First-principles data

Ge$_3$Sn$_3$P$_5$N$_3$ (#174)
functional: GGA-PBE
cell volume V: 294.9 Å³
number of formula units Z: 1
volume per atom: 21.07 Å³

In2GaB6 (R-3m)
functional: PET-OMat-S (machine-learned potential)
unit cell volume (hexagonal axes, Z = 3): 305.4 Å³

TiBi2 (Fddd)
functional: r²SCAN
unit cell volume: 1166 Å³
number of atoms in the cell: 48

FeSi-type ruthenium monosilicide
functional: GGA-PBEsol
cell volume V: 103.3 Å³
number of formula units Z: 4

K$_3$Nb$_2$AsSe$_{11}$ (#9)
functional: revPBE
cell volume V (Z = 4): 2261 Å³
volume per atom: 33.25 Å³

Cu$_5$SnSi (#123)
functional: GGA-PBEsol
conventional cell volume (Z = 1): 95.77 Å³

La$_3$ScO$_6$ (#148)
functional: r²SCAN
conventional cell volume (hexagonal axes, Z = 6): 991.2 Å³

AgSbF$_6$ (silver(I) hexafluoroantimonate) (#225)
functional: SevenNet-l3i5 (machine-learned potential)
unit cell volume (Z = 4): 679.3 Å³
volume per atom: 21.23 Å³

BaPtIn3 (I4mm)
functional: PET-OMat-S (machine-learned potential)
cell volume: 279.2 Å³
number of formula units Z: 2

Sc$_2$TiRh$_3$ (#65)
functional: r²SCAN
volume of the unit cell (Z = 2): 191.8 Å³

C₂MnN₂S₂ (P1̄)
functional: r²SCAN+rVV10
cell volume V (Z = 1): 122.1 Å³
volume per atom: 17.44 Å³

rutile tin(IV) oxide
functional: PW91
cell volume V (Z = 2): 77.87 Å³
volume per atom: 12.98 Å³